Compound & Symmetry & Case & Theory & Remark & Conduction-band effective mass [m_0] \\
\hline
Mo1 Se4 Te2 W2 & P3m1 & - & SCAN & doubtful & 0.48 \\
Cs1 Ge1 S4 Sc1 & P2₁/m & - & r2SCAN+rVV10 & - & 1.20 \\
Ca2 Cu2 O2 S2 Zn1 & I4/mmm & - & mBJ & - & 0.36 \\
Al1 As1 Cs1 H1 & P3m1 & - & HLE16 & - & 0.20 \\
Na2Rh2GeSe6 & C2/m & - & r2SCAN & - & 1.10 \\
C₁₂H₉Br₂NO₂S & P-1 & - & r2SCAN+rVV10 & - & 9.80 \\
K2 Rb1 Ta1 Te4 & I-42m & - & r2SCAN+rVV10 & - & 0.93 \\
MgHg2Cd2Se5 & I-4m2 & - & r2SCAN+rVV10 & - & 0.08 \\
carlfriesite (CaTe₃O₈) & - & - & r2SCAN & - & 0.56 \\
As2 Ba3 S8 & P-3m1 & +0.75% equibiaxial strain in (0001) & PBEsol & - & 0.36 \\
As2 Ge1 Zn1 & P-4m2 & - & HSE06+SOC & - & 0.14 \\
Cl3 O1 Os1 & P4₂/mnm & - & r2SCAN+rVV10 & - & 14.00 \\
As2OSe2 & C2/m & - & AK13 & doubtful & 0.39 \\
Br8 La2 Sn1 & C2/m & - & r2SCAN+rVV10 & - & 2.70 \\
C₃H₇N₉O & P2₁/c & - & r2SCAN+rVV10 & - & 10.00 \\
Hg1 Pt3 S4 & P2₁/c & carriers: electrons & HSE06 with spin-orbit coupling where it matters, over all directions & - & 0.67 \\
Na1 O4 Rb1 Zn3 & Cm & - & r2SCAN & - & 0.30 \\
Hf1 Li2 S3 & C2/m & - & r2SCAN & - & 0.58 \\
H2 S1 & I4₁/acd & - & r2SCAN+rVV10 & - & 0.71 \\
Hg1 Li2 S3 Se1 Si1 & Cm & - & BEEF-vdW & - & 0.23 \\
K1 Li2 Na2 Rb3 Te4 & Fmm2 & - & HSE06 & - & 0.24 \\
Cl4 Mo3 S7 & P2₁/c & - & r2SCAN+rVV10 & - & 1.70 \\
Al1 H5 Na2 & P4/mmm & +3.6% equibiaxial strain in (110) & HSE06 & - & 0.44 \\
beta-quartz GeO2 & P6222 & - & rev-vdW-DF2 & - & 0.38 \\